DFT results

With HSEsol, we obtain for CsHfO₂F [P4/mmm] a volume of the unit cell of 75.35 Å³ and a number of atoms in the cell of 5.
With PET-OMat-S (machine-learned potential), we obtain for MgY2NiCu [Cmmm] a volume of the unit cell (Z = 4) of 419.6 Å³.
With SevenNet-l3i5 (machine-learned potential), we obtain for strontium hydride [Fm3̄m] a volume of the unit cell of 195.7 Å³ and a number of formula units Z of 4.
Calculations on Al6N5As [R3] with hybrid DFT (HSE06) yield a volume of the unit cell (hexagonal axes) of 429.6 Å³ and a number of formula units Z of 3.
Calculations on LiV₂O₄ [P2₁/m] with MACE-MPA-0 (machine-learned potential) yield a volume of the unit cell of 165.9 Å³ and a number of formula units Z of 2.
Calculations on CdBe₃Te₄ [I4̄2m] with DFT (r2SCAN) yield a volume of the unit cell of 406.6 Å³, a number of formula units Z of 2 and a volume per atom of 25.41 Å³.
Calculations on PtTi4Al5 [P4/m] with DFT-PBEsol yield a volume of the unit cell (Z = 1) of 155.2 Å³.
Calculations on Co4V2SiGe3 [Amm2] with DFT (r2SCAN) yield a volume of the unit cell of 270.3 Å³ and a number of formula units Z of 2.
With PET-OMat-S (machine-learned potential), we obtain for MgGa₁₂ [Im3̄] a volume of the unit cell (Z = 2) of 499.2 Å³.
With DFT-PBEsol, we obtain for RhInSn [F4̄3m] a volume of the unit cell (12 atoms) of 248.8 Å³ and a volume per atom of 20.73 Å³.
With DFT (r2SCAN), we obtain for SrZnAl₂O₅ [C2] a volume of the unit cell of 218.5 Å³ and a number of atoms in the cell of 18.
Calculations on TaF₃Br [C2/m] with HSE06+D3(BJ) yield a volume of the unit cell of 384.8 Å³, a number of formula units Z of 4 and a volume per atom of 19.24 Å³.
Calculations on CsSbSe₂ [P2₁/c] with r2SCAN+rVV10 yield a volume of the unit cell of 562.7 Å³ and a number of formula units Z of 4.
With DFT (r2SCAN), we obtain for Hf₄ZnInC₂ [P6̄m2] a volume of the unit cell (Z = 1) of 135.6 Å³.
With vdW-DF-C09, we obtain for ScAg₄ [I4/m] a volume of the unit cell (Z = 2) of 172.5 Å³ and a volume per atom of 17.25 Å³.
With DFT (r2SCAN), we obtain for Sc₄Ti₂N [I4/mmm] a volume of the unit cell (14 atoms) of 291.7 Å³.